DFT results

- a-GaSbTe (atomic ratio Ga:Sb:Te = 12:50:38): r2SCAN+rVV10 (remark: a learned potential made the glass; this method failed its lab check; its conductivities tend to be low) Allen-Feldman thermal conductivity at 300 K 0.152 W/(m K), thermal diffusivity at 300 K 0.125 mm²/s
- Mn₄Cr₃Se₈ (space group R3̄m): r²SCAN formation energy -0.82 eV per atom
- LaGa₂Al₄ (space group Cmmm): r²SCAN unscreened plasma energy of free electrons 5.54 eV, least unscreened plasma energy over polarisations 4.95 eV, lowest plasmon 14.12 eV, plasmonic quality −ε1/ε2 at 633 nm 0.41, sunlight absorbed by an opaque piece 28 %, daylight through a 10 nm film 12 %
- KMnBr₃ (space group Pnma): r2SCAN+U+rVV10 magnetic moment 0.00 μB per atom
- Cs2LiMnCl6 (space group C2/m): r2SCAN+U+rVV10 magnetisation 0.18 T
- La₁₂AgAl₃ (space group P4/mmm): r²SCAN density 6.21 g/cm³
- Ge₄As₂Te₇ (space group R3̄m): r2SCAN+rVV10 mean Bader charge (Ge) 0.42 e, mean Bader charge (As) 0.20 e, mean Bader charge (Te) -0.30 e
- MnIn (space group P6/mmm), +1% [112̄0] uniaxial strain: optB86b-vdW density of states within about 0.2 eV of the Fermi level 1.236 states/eV per atom, spin polarisation near the Fermi level -55.21 %, largest spin moment on one atom 3.139 μB
- LaGaF₆ (space group R3̄), lattice fixed to that of LaRhF₆: PBEsol lowest optical phonon at the zone centre (negative if imaginary) 64.13 cm⁻¹, mean electronic relative permittivity 2.165, long-wavelength refractive index (mean over directions) 1.472, birefringence (extraordinary less ordinary index) 0.014
- Ca₂AlGe₂ (space group C2/m): r²SCAN shear modulus 28.8 GPa, Young's modulus 72.7 GPa, Poisson ratio 0.26, density 3.64 g/cm³, hydrostatic bulk modulus 49.7 GPa, universal anisotropy index 0.81
- a-Hf–La–O–N (21.9 at.% Hf, 19.4 at.% La, 29.9 at.% O and 28.7 at.% N): r2SCAN+rVV10 (remark: a learned potential made the glass) density 7.962 g/cm³, Young's modulus 104.906 GPa, mean coordination of the cations 5.794, mean bond length 2.315 Å, formation energy -2.675 eV/atom
- MgTiPdZn (space group F4̄3m): r²SCAN colour CIELAB (L*) 74, colour CIELAB (a*) 2, colour CIELAB (b*) 5, colour CIELAB (C*) 5